HfZrSn2S8 (C2/m); SevenNet-l3i5 (machine-learned potential); unit cell volume 582.2 Å³; number of formula units Z 2
orthorhombic La<sub>2</sub>Ga<sub>3</sub>Al (Fmmm); DFT (r2SCAN); unit cell volume (48 atoms) 1167 Å³
SrPbTi2O6 (P4/mmm); DFT (LDA); unit cell volume (Z = 1) 116.3 Å³; volume per atom 11.63 Å³
trigonal CdHg<sub>3</sub>Zn<sub>4</sub>Se<sub>8</sub> (P3m1); DFT (PBEsol); unit cell volume 406.4 Å³; number of atoms in the cell 16; volume per atom 25.40 Å³
A15 Ta<sub>3</sub>Pt; vdW-DF-cx; unit cell volume 136.5 Å³; number of atoms in the cell 8; volume per atom 17.07 Å³
BiNbO4 (C2/c); MACE-MPA-0 (machine-learned potential); unit cell volume 325.9 Å³; number of atoms in the cell 24; volume per atom 13.58 Å³
monoclinic TaSi (C2/c); DFT (r2SCAN); unit cell volume 2342 Å³; number of atoms in the cell 152
hexagonal LiLaSn (P6<sub>3</sub>mc); DFT (r2SCAN); unit cell volume (6 atoms) 162.6 Å³
rhombohedral KSbN<sub>2</sub>O<sub>8</sub> (R-3); DFT (PBE); unit cell volume (hexagonal axes, 36 atoms) 445.2 Å³
omega-phase Nb; HISS; unit cell volume (3 atoms) 54.92 Å³
tetragonal W<sub>2</sub>RuNi (P4/mmm); DFT (LDA); unit cell volume 54.00 Å³; number of formula units Z 1; volume per atom 13.50 Å³
dreyerite (BiVO<sub>4</sub>); DFT (r2SCAN); unit cell volume 343.4 Å³; number of atoms in the cell 24
Hf3B4 (Immm); DFT (r2SCAN); unit cell volume (Z = 2) 162.4 Å³
trigonal ZnGaSe<sub>2</sub> (P-3m1); r²SCAN+rVV10; unit cell volume 196.1 Å³; number of atoms in the cell 8
cubic AlYAg<sub>2</sub> (Fm-3m); hybrid DFT (HSE06); unit cell volume (Z = 4) 317.3 Å³
tetragonal Al<sub>2</sub>S<sub>2</sub>Te (I4<sub>1</sub>md); hybrid DFT (HSE06) (remark: doubtful: two programs disagree under PBEsol); unit cell volume 513.5 Å³; number of formula units Z 4
tetragonal Co<sub>2</sub>HfV (P4/mmm); DFT (r2SCAN); unit cell volume 56.01 Å³; number of atoms in the cell 4; volume per atom 14.00 Å³
rhombohedral PtAl<sub>4</sub>Si (R-3m); DFT (r2SCAN); unit cell volume (hexagonal axes, 18 atoms) 315.3 Å³
orthorhombic SnTe (Pnma); BEEF-vdW; unit cell volume (8 atoms) 284.6 Å³
argyrodite-type Ag<sub>7</sub>TaS<sub>6</sub> (Pc); DFT (r2SCAN); unit cell volume (28 atoms) 598.9 Å³
TiO<sub>2</sub>-II (Pbcn); DFT (PBEsol); unit cell volume 121.8 Å³; number of formula units Z 4; volume per atom 10.15 Å³
tetragonal TiAgGa<sub>2</sub> (P4/mmm); DFT (r2SCAN); unit cell volume (Z = 1) 63.56 Å³; volume per atom 15.89 Å³
tetragonal Y<sub>2</sub>NiAuC (P4/mmm); DFT (LDA); unit cell volume 85.83 Å³; number of atoms in the cell 5
MgZrO3 (P4mm); MACE-MPA-0+D3(BJ) (machine-learned potential); unit cell volume (5 atoms) 73.11 Å³; volume per atom 14.62 Å³
GaAlNAs (P3m1); PET-OMAD-S (machine-learned potential); unit cell volume (4 atoms) 64.23 Å³; volume per atom 16.06 Å³
monoclinic HfCoNiSi<sub>2</sub> (C2); PET-OMat-S (machine-learned potential); unit cell volume 403.3 Å³; number of formula units Z 6
monoclinic Cs<sub>4</sub>CdZnSn<sub>2</sub> (C2/m); DFT (r2SCAN); unit cell volume 729.2 Å³; number of atoms in the cell 16
hexagonal MgB<sub>2</sub>; hybrid DFT (HSE06); unit cell volume 28.59 Å³; number of formula units Z 1; volume per atom 9.529 Å³
hexagonal CsY<sub>2</sub>TlS<sub>4</sub> (P-6m2); DFT (PBEsol); unit cell volume 211.7 Å³; number of atoms in the cell 8
orthorhombic NbVSi<sub>2</sub> (Cmmm); DFT (PBE); unit cell volume 116.2 Å³; number of atoms in the cell 8
Bi3TeS6 (P21/m); r²SCAN+rVV10; unit cell volume 517.6 Å³; number of formula units Z 2
Bi3InTe6 (P-3m1); r²SCAN+rVV10; unit cell volume 331.9 Å³; number of atoms in the cell 10